Crystal  Case  Method  Binding energy (positive if they attract) (Fermi level at mid-gap) [eV]  Binding energy (positive if they attract) (between neutral defects) [eV]
β-silicon nitride  Ti_Si–Mg_Si complex  DFT-HSE06  0.18  0.63